DFT results

When CsZnTlF4 in I4mm is calculated with r2SCAN+SOC, the cell volume is 255.2 Å³ and the number of formula units Z is 2.
When Ba3TaTi2O9 in P4/mmm is calculated with PBE, the cell volume is 203.4 Å³ and the number of formula units Z is 1.
When tremolite (Ca2Mg5Si8O22(OH)2) is calculated with B3LYP, the cell volume is 936.4 Å³ and the number of formula units Z is 2.
When Mg2ZnN2 in R-3m is calculated with r2SCAN, the cell volume (hexagonal axes, 15 atoms) is 205.8 Å³.
We ran rVV10 on LuAlCl6 in C2 and found that its cell volume (Z = 2) is 406.7 Å³.
When GeBiSe3 in R-3 is calculated with HSE06+D3(BJ), the cell volume (hexagonal axes) is 785.5 Å³ and the number of atoms in the cell is 30.
We ran HISS on Ni6SiAs in P4/mmm and found that its cell volume (Z = 1) is 84.17 Å³ and its volume per atom is 10.52 Å³.
When Li4H8O4Br3Cl in Pm is calculated with PBEsol, the cell volume (20 atoms) is 237.2 Å³.